Computed values

crystal, space group, functional, calculated absorption onset energy minus bandgap [eV], lowest photon energy with direct absorption coefficient α_dir ≥ 10 μm⁻¹ [eV], direct absorption coefficient at 589 nm [per μm], maximum theoretical PV efficiency for a 0.5-micrometer-thick absorber (direct absorption only) [%]
NaMnS2, Pmn21, r2SCAN shifted to the HSE06 gap, 0.33, 2.38, 4.4, 23.6
K5PdO2I, P4/mmm, r2SCAN+rVV10 shifted to the HSE06 gap, 0.30, 2.79, 1.8, 15.9
Y2AtCl2, C2/m, r2SCAN+rVV10 shifted to the HSE06 gap, 0.21, 1.43, 28, 26.8
Tl2Bi2USe6, C2/m, r2SCAN+rVV10 shifted to the HSE06 gap, 0.12, 2.88, 1.8, 13.2